First-principles data

a-B0.427C0.348N0.225:H (11 at.% H, ρ = 3.148 g/cm³) was studied in r2SCAN+rVV10 (remark: a learned potential made the glass; the glass is under strong stress; this method failed its lab check; its conductivities tend to be low), where its thermal conductivity at 600 K from Allen-Feldman theory equals 3.22 W/m·K.
hexagonal YNb3S6 (P63/mcm, no. 193) (T = 600 K) was studied in DFT-r2SCAN, where its lattice thermal conductivity κL equals 5.6 W/m·K, its isotopically pure lattice thermal conductivity equals 5.6 W/m·K, its κph with boundary scattering for 100 nm grains equals 3.8 W/m·K, its lattice thermal diffusivity αL equals 2.8 mm²/s, its ρc_v equals 1.98 MJ/(m³ K) and its heat-capacity-weighted anharmonic phonon linewidth as a percentage of frequency equals 1.0.
tetragonal CaCoP (P4/nmm, no. 129) was studied in r2SCAN+rVV10, where its spectral reflectance R(λ) at 450 nm equals 40 %, its spectral reflectance R(λ) at 550 nm equals 48 %, its spectral reflectance R(λ) at 633 nm equals 47 % and its spectral reflectance R(λ) at 650 nm equals 46 %.
monoclinic C14H8Cl2N2O2 (P21/c, no. 14) was studied in r2SCAN+rVV10, where its main component Vzz of the EFG tensor at O equals -14.0 ×10²¹ V/m², its asymmetry parameter of the electric field gradient at O equals 0.23, its magnitude of CQ(O) equals 8.67 MHz, its maximum oxygen nuclear quadrupole resonance (NQR) frequency equals 2.58 MHz, its main component Vzz of the EFG tensor at N equals -10.9 ×10²¹ V/m² and its asymmetry parameter of the electric field gradient at N equals 0.36.
Within r2SCAN+rVV10 with HSE06 band edges, Pb(001) on top of bixbyite-structured In2O3(110) is found to have an n-type SBH of -0.209 eV.
Within r2SCAN+rVV10, orthorhombic Cs2CdZrS4 (Fddd, no. 70) is found to have a ΔHf of -1.46 eV per atom.
trigonal PbAlSbO6 (P-31c, no. 163) was studied in DFT-r2SCAN, where its effective mass of electrons in the (001) plane equals 0.22 m_0 and its effective mass of electrons along the crystallographic c axis equals 0.18 m_0.
Within r2SCAN + spin-orbit coupling, holes in Ag2Al2Te3Se (C2) is found to have a thermopower S with 1e+18 carriers/cm³ at 900 K of 671 μV K⁻¹, a thermopower S with 1e+19 carriers/cm³ at 900 K of 474 μV K⁻¹, a thermopower S with 1e+20 carriers/cm³ at 900 K of 287 μV K⁻¹ and a thermopower S with 1e+21 carriers/cm³ at 900 K of 131 μV K⁻¹.
Mg3Zn4Ga4 (Immm) was studied in DFT-r2SCAN, where its C_abs/V of a small sphere in water (400–700 nm) equals 8.3 μm²/μm³ and its C_abs/V of a small sphere in water (700–1350 nm) equals 3.2 μm²/μm³.
Within r2SCAN+rVV10, monoclinic MnSe2Br (C2/m, no. 12) is found to have a distance between the nearest manganese and bromine atoms of 2.36 Å, a nearest-neighbour spacing d(Se–Se) of 2.37 Å and a distance between the nearest manganese and selenium atoms of 2.45 Å.
Within r2SCAN+rVV10 with HSE06 band edges, a CuRhO2(01-12)/ZnIn2Te4(100) heterostructure, lattice match 2 is found to have a valence band step from ZnIn2Te4 to CuRhO2 of -0.548 eV and a conduction band step from ZnIn2Te4 to CuRhO2 of 0.297 eV.
tetragonal W3Cr2 (P4/mmm, no. 123) was studied in DFT-r2SCAN, where its free-carrier plasma frequency equals 4.91 eV, its r.m.s. Fermi speed equals 5.53 ×10⁵ m/s, its resistivity–mean free path product (ρλ) equals 12.1 ×10⁻¹⁶ Ω m², its smallest intraband plasma frequency equals 4.51 eV, its plasma frequency along the direction where it is highest equals 5.10 eV and its ρ × λ (best axis) equals 11.3 ×10⁻¹⁶ Ω m².
Within r2SCAN+U, Ca2MgCr2O8·2H2O (P-1) is found to have a saturation magnetic polarisation Js of 0.12 T.
hexagonal LaPd2Au3 (P6/mmm, no. 191) was studied in DFT-r2SCAN (remark: metallic, and in good metals electrons carry most of the heat), where its bulk/shear modulus ratio equals 2.92, its longitudinal wave velocity equals 3.83 km s⁻¹, its vt equals 1.86 km s⁻¹, its Debye-averaged speed of sound equals 2.09 km s⁻¹, its ΘD equals 229 K and its lower limit of lattice thermal conductivity equals 0.57 W/m·K.
Within DFT (LDA), monoclinic Bi2TaVO8 (P2/c, no. 13) (2:2 superlattice) (remark: doubtful: it includes the strain energy of another functional's geometry) is found to have a ΔHf of -2.33 eV per atom.
orthorhombic HOF (P212121, no. 19) (at 4 GPa) was studied in rVV10, where its average volume per atom equals 8.0 A^3/atom.
rhombohedral Zn3InGaO6 (R3m, no. 160) (T = 600 K) was studied in DFT-r2SCAN, where its intragranular κ_lat along the a axis (grain size 100 nm) equals 7.9 W/m·K, its intragranular κ_lat along the b axis (grain size 100 nm) equals 7.9 W/m·K and its c-axis κph within one 100 nm crystallite equals 3.3 W/m·K.
trigonal ordered Hg0.5Cd0.5Se (P3m1, no. 156) was studied in GW (G₀W₀@HSE06), where its calculated direct gap Eg^dir equals 0.81 eV, its quasiparticle renormalization factor Z at the VBM equals 0.75 and its QP renormalization factor Z_CBM equals 0.79.
Within LDA (VWN), hexagonal Sc2O (P63mc, no. 186) (lattice parameters set to Sc2N values) is found to have a calculated band gap Eg of 0.00 eV.
cubic Y3MgO (Pm-3m, no. 221) was studied in DFT-r2SCAN, where its main component Vzz of the EFG tensor at Y equals -2.01 ×10²¹ V/m², its asymmetry parameter of the electric field gradient at Y equals 0.00, its main component Vzz of the EFG tensor at Mg equals 0.00 ×10²¹ V/m² and its main component Vzz of the EFG tensor at O equals 0.00 ×10²¹ V/m².
Within DFT-r2SCAN, orthorhombic SrAg2ZnGa (Imm2, no. 44) is found to have a mean atoms-in-molecules (AIM) basin volume for Sr of 19.9 Å3, a mean atoms-in-molecules (AIM) basin volume for Ag of 24.1 Å3, a mean atoms-in-molecules (AIM) basin volume for Zn of 19.3 Å3 and a mean atoms-in-molecules (AIM) basin volume for Ga of 21.8 Å3.
BeMgCd2Te4 (P-42m) (-1.6% biaxial strain in the (001) plane) was studied in DFT-r2SCAN (remark: without LO-TO splitting), where its highest phonon wavenumber at q = 0 (without LO–TO splitting) equals 395 cm^-1.
A neutral missing copper atom in monoclinic LaCuTe2 (P21/c, no. 14) (copper chemical potential at its upper limit) was studied in r2SCAN+rVV10, where its formation enthalpy equals 0.11 eV.
Within r2SCAN + spin-orbit coupling, hole carriers in orthorhombic Bi2OS2 (Cmc21, no. 36) (remark: The undoped crystal's own electrons and holes change the coefficient by 10 μV/K or more up to 10¹⁸ per cm³ at 900 K, and the second set's often at heavier doping and lower temperature too. Those values hang on the gap, and on giving electrons and holes the same relaxation time. r2SCAN usually makes a gap too narrow. HSE06 gives these bands a gap of 1.29 eV) is found to have a highest power factor normalised by the relaxation time at 300 K of 6.7 ×10¹⁰ W/(m K² s), a highest power factor normalised by the relaxation time at 600 K of 16 ×10¹⁰ W/(m K² s) and a highest power factor normalised by the relaxation time at 900 K of 25 ×10¹⁰ W/(m K² s).